crystal	space group	system	method	result
Hf3Ni3Sb4	I-43d	-	PBEsol	calculated least direct gap 0.78 eV
trigonal KTlHfCl6	P-31c	-	r2SCAN+rVV10	electrons per atom (filled shells, K 3p) 6.0; band centre from the valence band top (filled shells, K 3p) -11.76 eV; electrons per atom (filled shells, Tl 6s) 2.0; band centre from the valence band top (filled shells, Tl 6s) -2.88 eV; electrons per atom (filled shells, Tl 6p) 0.7; electrons per atom (filled shells, Hf 5d) 2.4
monoclinic NbTi2Sn2S10	C2/m	isolated sheet, 1-layer	HSE06+D3(BJ)	work function 5.84 eV
ScMn4P2	P42/mnm	-	r2SCAN+SOC	orbital moments (spins along c, Sc) -0.003 μB; orbital moments (spins along a, Sc) -0.001 μB